Simulation summary

Task: estimate the DFT (r2SCAN) result for Bi<sub>2</sub>Mg<sub>2</sub>Sr (P-3m1).
Answer: density 5.73 g/cm³, energy above competing phases -107 meV/atom and cohesive energy 2.72 eV/atom

Q: What does DFT (r2SCAN) give for GeH<sub>3</sub>AsO<sub>6</sub> (P6<sub>3</sub>)?
A: The density is 4.16 g/cm³, the energy above competing phases is 34 meV/atom and the cohesive energy is 4.08 eV/atom.

Q: What does DFT (r2SCAN) give for Ni<sub>12</sub>LiB<sub>6</sub> (R-3m)?
A: The density is 6.96 g/cm³, the cohesive energy is 5.23 eV/atom and the states at Fermi level is 0.48 per eV per atom.

Task: estimate the DFT (r2SCAN) result for ThCr2Si2-type TlCo2S2 (I4/mmm).
Answer: density 6.81 g/cm³, cohesive energy 3.87 eV/atom and states at Fermi level 0.389 per eV per atom

Task: estimate the DFT (PBEsol) result for Rh<sub>6</sub>TiTa (Fm-3m).
Answer: density 12.57 g/cm³, mean distance to the nearest neighbour 2.704 Å, lattice constant a 7.648 Å, mean distance from Ti to its 12 nearest neighbours 2.704 Å and mean distance from Ta to its 12 nearest neighbours 2.704 Å

Task: estimate the DFT (r2SCAN) result for Pb2O(SO4) (C2/m).
Answer: density 6.95 g/cm³, energy above competing phases -13 meV/atom and cohesive energy 4.37 eV/atom
In experiments on it, the density is 6.92 g/cm³ (lanarkite, given as specific gravity).

Q: What does DFT (PBE) give for Tl2TiO3 (Cmcm)?
A: The density is 6.65 g/cm³, the energy above competing phases is -71 meV/atom and the cohesive energy is 5.02 eV/atom.

Task: estimate the DFT (r2SCAN) result for AuZr<sub>2</sub>H<sub>2</sub> (I4/mmm).
Answer: density 9.40 g/cm³, energy above competing phases 47 meV/atom, cohesive energy 4.47 eV/atom and states at Fermi level 0.58 per eV per atom

Task: estimate the rev-vdW-DF2 result for Cd2OF2 (C2/c).
Answer: density 6.20 g/cm³

Q: What does DFT (r2SCAN) give for WRbN<sub>2</sub> (Fd-3m)?
A: The density is 6.03 g/cm³, the cohesive energy is 5.12 eV/atom and the states at Fermi level is 0.39 per eV per atom.

Q: What does DFT (r2SCAN) give for Ir<sub>3</sub>LaB<sub>2</sub> (P6/mmm)?
A: The density is 14.70 g/cm³, the cohesive energy is 6.99 eV/atom and the states at Fermi level is 0.31 per eV per atom.

Task: estimate the r2SCAN+U result for Co<sub>3</sub>Ni<sub>2</sub>O<sub>8</sub> (R-3m).
Answer: density 5.19 g/cm³

Q: What does DFT (r2SCAN) give for Li2FeO3 (C2/m)?
A: The density is 3.89 g/cm³, the energy above competing phases is 12 meV/atom and the cohesive energy is 4.61 eV/atom.

Task: estimate the DFT (r2SCAN) result for PtB<sub>2</sub> (platinum diboride) (R-3m).
Answer: density 11.39 g/cm³, energy above competing phases 459 meV/atom, cohesive energy 5.70 eV/atom and states at Fermi level 0.37 per eV per atom

Q: What does r2SCAN+rVV10 give for Hf3TeSe5 (P31m)?
A: The density is 7.38 g/cm³, the energy above competing phases is 7 meV/atom and the cohesive energy is 5.45 eV/atom.

Q: What does r2SCAN+D4 give for ZnGeClF<sub>3</sub> (Pmn2<sub>1</sub>)?
A: The density is 3.39 g/cm³ and the energy above competing phases is 72 meV/atom.